Q: What does DFT-r2SCAN give for Ba4AgTa3O12 (space group Im-3m, no. 229)?
A: The n-type DOS effective mass is 4.7 mₑ, the CB effective density of states at 300 K is 2.6e+20 per cm³, the energy separation to the next conduction band is 0.00 eV, the m_h* is 0.87 mₑ, the density-of-states mass m_d* for holes is 5.9 mₑ and the effective density of states for holes at T = 300 K is 3.6e+20 per cm³.

Task: estimate the r2SCAN+D3(BJ) result for dehydroxylated pyrophyllite (Al2Si4O11) (+1.5% uniaxial strain along [010]).
Answer: lowest zone-centre optic mode frequency (negative when imaginary) 94.39 cm-1